First-principles data

TiO(SO4) (space group Pnma) | DFT (r2SCAN) | unit-cell volume (Z = 4): 384.4 Å³
Ca5P3 (space group Pnma) | r²SCAN+rVV10 | unit cell volume (Z = 4): 786.9 Å³
InNaSn2 (space group P2_12_12_1) | r²SCANh | volume of the conventional unit cell (Z = 4): 474.9 Å³ | volume per atom: 29.68 Å³
SrMgAg2 (space group Pmma) | DFT (r2SCAN) | cell volume V: 203.8 Å³ | number of atoms in the cell: 8
monoclinic CuF2 (space group P21/c) | MACE-MPA-0 (machine-learned potential) (remark: not the ground state) | unit cell volume (Z = 2): 73.67 Å³
NaCl-type INa | PBE+D3 | volume of the unit cell (8 atoms): 263.0 Å³
CaNi5 (space group P6/mmm) | DFT (r2SCAN) | unit cell volume (6 atoms): 80.34 Å³
Ir5MnTa2 (space group Amm2) | PET-OMat-S (machine-learned potential) | cell volume (16 atoms): 238.4 Å³
MoN4SrZn2 (space group I-42m) | DFT (r2SCAN) | volume of the conventional unit cell (16 atoms): 215.0 Å³
BaO4Y2 (space group Fd-3m) | hybrid DFT (HSE06) | unit cell volume (56 atoms): 980.0 Å³ | volume per atom: 17.50 Å³
CoOsSn4 (space group I422) | PET-OMat-S (machine-learned potential) | unit cell volume (12 atoms): 233.8 Å³ | volume per atom: 19.48 Å³
TiCu5 (space group Cmmm) | DFT (r2SCAN) | unit-cell volume: 148.2 Å³ | number of formula units Z: 2
CoRhPtAl4 (space group C2/m) | DFT (PBEsol) | cell volume (Z = 4): 393.8 Å³
O3W (space group P4/nmm) | DFT (r2SCAN) | unit cell volume (Z = 2): 111.7 Å³
BiO6Pb3Rb3 (space group R3) | DFT (r2SCAN) | cell volume (hexagonal axes): 1019 Å³ | number of formula units Z: 3
Au2BaSe2 (space group C2/m) | DFT (r2SCAN) | unit cell volume: 279.5 Å³ | number of atoms in the cell: 10
Co2Pd3Pt3 (space group Fmmm) | hybrid DFT (HSE06) (remark: not the ground state; doubtful) | cell volume: 468.2 Å³ | number of formula units Z: 4
Na5O4Y (space group P2_12_12) | DFT (r2SCAN) | volume of the conventional unit cell (Z = 2): 301.0 Å³
Hf3TiV2Ta4C10 (space group Pm) | hybrid DFT (HSE06) | unit-cell volume (20 atoms): 217.7 Å³
GaInS2 (space group R3m) | PBEsol+D3(BJ) | cell volume (hexagonal axes): 270.0 Å³ | number of atoms in the cell: 12
cubic SrF2 (space group Fm-3m) | DFT (PBE) | unit cell volume: 201.5 Å³ | number of formula units Z: 4
CuC2NH2Br (space group P-1) | r²SCAN+rVV10 | unit cell volume (Z = 2): 185.2 Å³
MgMn2Rh2P4 (space group P21/m) | r²SCAN+rVV10 | conventional cell volume: 259.2 Å³ | number of formula units Z: 2
B1 CdSe | DFT (PBEsol) | cell volume (8 atoms): 179.6 Å³
CuP3Si2 (space group Cm) | hybrid DFT (HSE06) | conventional cell volume (Z = 2): 215.4 Å³
CoRhSe4 (space group P21/c) | DFT (r2SCAN) | volume of the unit cell: 214.7 Å³ | number of formula units Z: 2
Al2Bi2Ca (space group R-3m) | WC | volume of the conventional unit cell (hexagonal axes, 15 atoms): 454.5 Å³
Fe3Ir3Ni (space group Cmcm) | DFT (PBEsol) | cell volume V (Z = 4): 343.3 Å³
AgCu3S4Se2Sn2 (space group P1) | DFT (r2SCAN) | unit cell volume (12 atoms): 264.7 Å³
Ba3S2Te (space group P-3m1) | DFT (r2SCAN) | conventional cell volume (6 atoms): 218.5 Å³ | volume per atom: 36.42 Å³
Se2Ta (space group R-3m) | rVV10 | volume of the conventional unit cell (hexagonal axes): 209.0 Å³ | number of formula units Z: 3
MgO2Zn (space group I4_1/amd) | rigid-ion Morse (force field) | volume of the conventional unit cell: 148.6 Å³ | number of formula units Z: 4